| Formula | Space group | Functional | Remark | Result |
|---|---|---|---|---|
| AcZn2VN4 | I-42m, tetragonal | DFT (r2SCAN) | - | conventional cell volume (16 atoms) 211.8 Å³ |
| In3AlN4 | R3m, rhombohedral | DFT-PBE | - | conventional cell volume (hexagonal axes) 352.3 Å³; number of formula units Z 3 |
| InGaScAl3N6 | Cm, monoclinic | DFT-PBEsol | - | conventional cell volume 286.6 Å³; number of formula units Z 2 |
| Sr2ZrF8 | C2/m, monoclinic | DFT (r2SCAN) | - | conventional cell volume 294.8 Å³; number of atoms in the cell 22; volume per atom 13.40 Å³ |
| Ca3AsF3 | Pm-3m, cubic | DFT-PBEsol | - | conventional cell volume 151.0 Å³; number of atoms in the cell 7 |
| Cd4Te2SSe | Cm, monoclinic | hybrid DFT (HSE06) | - | conventional cell volume 497.6 Å³; number of formula units Z 2; volume per atom 31.10 Å³ |
| CdPtF6 | R-3m | PBE+D3(BJ) | - | conventional cell volume (hexagonal axes) 362.4 Å³; number of formula units Z 3 |
| Ca2RuTcO6 | P21/c, monoclinic | DFT (r2SCAN) | - | conventional cell volume (Z = 2) 229.0 Å³ |
| Ta4Mo3 | I4/mmm, tetragonal | DFT (r2SCAN) | - | conventional cell volume (14 atoms) 235.4 Å³; volume per atom 16.82 Å³ |
| CuGaO2 | Pna21 | r2SCANh | - | conventional cell volume 188.8 Å³; number of formula units Z 4; volume per atom 11.80 Å³ |
| HfPtS2Se2 | Cm, monoclinic | rVV10 | - | conventional cell volume 271.2 Å³; number of atoms in the cell 12 |
| Dy10TiSi9O34 | Cm, monoclinic | DFT (r2SCAN) | - | conventional cell volume 1442 Å³; number of formula units Z 2 |
| ZrTiCo2Ni12 | I4/mmm, tetragonal | DFT-PBEsol | - | conventional cell volume (32 atoms) 358.3 Å³; volume per atom 11.20 Å³ |
| cubic CsMnF3 | Pm-3m, cubic | DFT-PBEsol | not the ground state | conventional cell volume (Z = 1) 79.32 Å³ |
| KRh4Ga2Bi2 | P4/mmm | DFT (r2SCAN) | - | conventional cell volume (Z = 1) 186.8 Å³ |
| tetragonal MoO2 | - | SevenNet-l3i5 (machine-learned potential) | - | conventional cell volume 73.07 Å³; number of atoms in the cell 6 |
| Pd3P2S8 | P-3m1, trigonal | r2SCAN+rVV10 | - | conventional cell volume 297.1 Å³; number of formula units Z 1 |
| Li2ZnO2 | P42/nmc, tetragonal | DFT (r2SCAN) | - | conventional cell volume (10 atoms) 95.80 Å³; volume per atom 9.580 Å³ |
| Ge7C | P3m1, trigonal | GFN1-xTB (tight binding) | - | conventional cell volume 172.0 Å³; number of atoms in the cell 8 |
| TaRuBi | F-43m, cubic | r2SCAN+rVV10 | - | conventional cell volume 245.0 Å³; number of atoms in the cell 12 |
| AuTa5AsN3 | P3m1 | DFT (r2SCAN) | - | conventional cell volume (Z = 1) 132.9 Å³ |
| KCdSb | P63/mmc | DFT-PBEsol | - | conventional cell volume 201.8 Å³; number of formula units Z 2 |
| CoCu3 | C2/m, monoclinic | DFT-PBEsol | - | conventional cell volume 88.55 Å³; number of formula units Z 2; volume per atom 11.07 Å³ |
| RaF2 | Fm-3m | DFT-PBEsol | - | conventional cell volume 253.7 Å³; number of formula units Z 4 |
| Hg2Br3Cl | Pmc21 | r2SCAN+rVV10 | - | conventional cell volume 367.4 Å³; number of atoms in the cell 12 |
| Ra2SrMoO6 | R-3 | DFT (r2SCAN) | - | conventional cell volume (hexagonal axes, 30 atoms) 489.6 Å³ |
| PtCoO2 delafossite | - | PET-MAD-S 1.6 (machine-learned potential) | - | conventional cell volume (hexagonal axes, 12 atoms) 122.3 Å³ |
| Ca2SiO4 | C2/c, monoclinic | hybrid DFT (HSE06) | - | conventional cell volume 382.1 Å³; number of atoms in the cell 28 |
| Rb3AmF8 | I4/mmm | DFT (r2SCAN) | - | conventional cell volume (24 atoms) 457.2 Å³ |
| CuPt-ordered Ga0.5In0.5As | R3m, rhombohedral | PBEsol+D3 | - | conventional cell volume (hexagonal axes) 305.9 Å³; number of atoms in the cell 12 |
| Rb4HCl2Br | P2/m | PET-OMAD-S+D3(BJ) (machine-learned potential) | - | conventional cell volume 263.2 Å³; number of formula units Z 1 |
| Ga2Al2P3As | Amm2, orthorhombic | DFT-PBEsol | - | conventional cell volume 334.2 Å³; number of atoms in the cell 16 |